Calculated properties

We ran r2SCAN on Mg4Se3S (space group Pm-3m) and found that its averaged LO-phonon energy E_LO is 38 meV.
We ran r2SCAN on Ruddlesden–Popper NaPrTiO4 and found that its averaged LO-phonon energy E_LO is 65 meV.
When HfSeS (space group P3m1) is calculated with r2SCAN+rVV10 and r2SCAN, the averaged LO-phonon energy E_LO is 28 meV.
When Ca4SbPO (space group I4mm) is calculated with r2SCAN, the averaged LO-phonon energy E_LO is 34 meV.